Computed values

r2SCAN+rVV10 gives Cu(NH3)Cl in I213 an elastic stiffness constant C11 of 31.5 GPa, an elastic stiffness constant C12 of 21.0 GPa and an elastic stiffness constant C44 of 13.1 GPa.
r2SCAN+rVV10 predicts that Rb5Au3O2 in Pbam has an elastic stiffness constant C11 of 39.8 GPa, an elastic stiffness constant C12 of 23.0 GPa, an elastic stiffness constant C13 of 10.8 GPa, an elastic stiffness constant C22 of 46.3 GPa, an elastic stiffness constant C23 of 10.3 GPa and an elastic stiffness constant C33 of 50.1 GPa.
DFT-r2SCAN gives Ti4Ir2O in Fd-3m an elastic stiffness constant C11 of 373 GPa, an elastic stiffness constant C12 of 146 GPa and an elastic stiffness constant C44 of 80.3 GPa.
r2SCAN+U predicts that Cu2NiF6 in C2/m has an elastic stiffness constant C11 of 119 GPa, an elastic stiffness constant C12 of 71.1 GPa, an elastic stiffness constant C13 of 70.2 GPa, an elastic stiffness constant C22 of 212 GPa, an elastic stiffness constant C23 of 85.8 GPa and an elastic stiffness constant C33 of 113 GPa.
DFT-r2SCAN gives La2Pt6Al in P-3m1 an elastic stiffness constant C11 of 247 GPa, an elastic stiffness constant C12 of 112 GPa, an elastic stiffness constant C13 of 112 GPa, an elastic stiffness constant C33 of 207 GPa, an elastic stiffness constant C44 of 32.6 GPa and an elastic stiffness constant C14 of 11.6 GPa.
DFT-r2SCAN predicts that CuAu4Sn in Pmmm (remark: elastically unstable) has an elastic stiffness constant C44 of 24.7 GPa, an elastic stiffness constant C55 of -5.6 GPa and an elastic stiffness constant C66 of 27.6 GPa.
DFT-r2SCAN predicts that NdMnSi in P4/nmm has an elastic stiffness constant C11 of 152 GPa, an elastic stiffness constant C12 of 33.1 GPa, an elastic stiffness constant C13 of 48.9 GPa, an elastic stiffness constant C33 of 113 GPa, an elastic stiffness constant C44 of 53.8 GPa and an elastic stiffness constant C66 of 69.4 GPa.
r2SCAN+rVV10 predicts that Na4SiSe4 in Pnma has an elastic stiffness constant C44 of 14.5 GPa, an elastic stiffness constant C55 of 14.7 GPa and an elastic stiffness constant C66 of 15.2 GPa.
r2SCAN+U gives ZnNi2O3(O2) in C2/m an elastic stiffness constant C11 of 107 GPa, an elastic stiffness constant C12 of 55.5 GPa, an elastic stiffness constant C13 of 33.1 GPa, an elastic stiffness constant C22 of 218 GPa, an elastic stiffness constant C23 of 40.2 GPa and an elastic stiffness constant C33 of 88.7 GPa.
DFT-r2SCAN predicts that Ca3Zn2Ge2 in C2/m has an elastic stiffness constant C46 of 2.6 GPa.
DFT-r2SCAN gives Ni5GaAs2 in Immm an elastic stiffness constant C44 of 69.6 GPa, an elastic stiffness constant C55 of 52.8 GPa and an elastic stiffness constant C66 of 67.2 GPa.
DFT-r2SCAN gives Y3ScAs4 in Cmmm an elastic stiffness constant C44 of 45.8 GPa, an elastic stiffness constant C55 of 80.8 GPa and an elastic stiffness constant C66 of 45.8 GPa.
DFT-r2SCAN gives LaCr4C4 in I4/m an elastic stiffness constant C16 of -4.8 GPa.
DFT-r2SCAN predicts that Ni4PdSe8 in C2/m has an elastic stiffness constant C44 of 40.8 GPa, an elastic stiffness constant C55 of 18.1 GPa, an elastic stiffness constant C66 of 18.7 GPa, an elastic stiffness constant C15 of -1.3 GPa, an elastic stiffness constant C25 of -3.3 GPa and an elastic stiffness constant C35 of 3.4 GPa.
DFT-r2SCAN predicts that monoclinic yttrium oxide hydroxide has an elastic stiffness constant C44 of 46.4 GPa, an elastic stiffness constant C55 of 57.9 GPa, an elastic stiffness constant C66 of 86.0 GPa, an elastic stiffness constant C15 of 6.2 GPa, an elastic stiffness constant C25 of 10.0 GPa and an elastic stiffness constant C35 of -9.8 GPa.
DFT-r2SCAN predicts that NiPd3Al4 in P4/mmm has an elastic stiffness constant C11 of 221 GPa, an elastic stiffness constant C12 of 143 GPa, an elastic stiffness constant C13 of 155 GPa, an elastic stiffness constant C33 of 210 GPa, an elastic stiffness constant C44 of 100 GPa and an elastic stiffness constant C66 of 96.5 GPa.
DFT-r2SCAN predicts that Y2CoIrAl in Imm2 has an elastic stiffness constant C11 of 149 GPa, an elastic stiffness constant C12 of 82.4 GPa, an elastic stiffness constant C13 of 86.1 GPa, an elastic stiffness constant C22 of 157 GPa, an elastic stiffness constant C23 of 64.6 GPa and an elastic stiffness constant C33 of 192 GPa.
DFT-r2SCAN gives La2MnRhSi4 in Amm2 an elastic stiffness constant C44 of 83.9 GPa, an elastic stiffness constant C55 of 72.9 GPa and an elastic stiffness constant C66 of 67.2 GPa.
DFT-r2SCAN predicts that SrCu4BiP2 in P4/mmm has an elastic stiffness constant C11 of 144 GPa, an elastic stiffness constant C12 of 18.7 GPa, an elastic stiffness constant C13 of 54.3 GPa, an elastic stiffness constant C33 of 90.4 GPa, an elastic stiffness constant C44 of 38.1 GPa and an elastic stiffness constant C66 of 22.4 GPa.
DFT-r2SCAN gives La2Pt3AuAl4 in P-4m2 an elastic stiffness constant C11 of 162 GPa, an elastic stiffness constant C12 of 79.9 GPa, an elastic stiffness constant C13 of 110 GPa, an elastic stiffness constant C33 of 157 GPa, an elastic stiffness constant C44 of 38.9 GPa and an elastic stiffness constant C66 of 6.0 GPa.
r2SCAN+rVV10 predicts that C24H26N4O6S2 in P-1 has an elastic stiffness constant C24 of -6.7 GPa, an elastic stiffness constant C25 of -4.3 GPa, an elastic stiffness constant C26 of 3.0 GPa, an elastic stiffness constant C34 of -0.7 GPa, an elastic stiffness constant C35 of -0.2 GPa and an elastic stiffness constant C36 of 3.0 GPa.
DFT-r2SCAN predicts that Ca3AgIn2 in Cmmm has an elastic stiffness constant C11 of 72.7 GPa, an elastic stiffness constant C12 of 10.9 GPa, an elastic stiffness constant C13 of 33.6 GPa, an elastic stiffness constant C22 of 75.7 GPa, an elastic stiffness constant C23 of 30.6 GPa and an elastic stiffness constant C33 of 51.3 GPa.
DFT-r2SCAN gives Ba8PdAg2Au in P2/m an elastic stiffness constant C46 of -1.7 GPa.
DFT-r2SCAN predicts that MgPt7Bi2P2 in I4/mmm has an elastic stiffness constant C11 of 211 GPa, an elastic stiffness constant C12 of 129 GPa, an elastic stiffness constant C13 of 101 GPa, an elastic stiffness constant C33 of 226 GPa, an elastic stiffness constant C44 of 38.3 GPa and an elastic stiffness constant C66 of 95.1 GPa.